Computed values

crystal & symmetry & theory & formation energy per atom [eV/atom] \\
\hline
Mo₂RbSbO₈ & Cc & r²SCAN+rVV10 & -2.1 \\
AgRbGe₂S₅ & P222₁ & r²SCAN+rVV10 & -0.6 \\